First-principles data

| formula | space group | theory | volume of the conventional unit cell (hexagonal axes, Z = 3) [Å³] |
|---|---|---|---|
| Pt5Zn3 | R-3m | DFT (PBEsol) | 345.4 |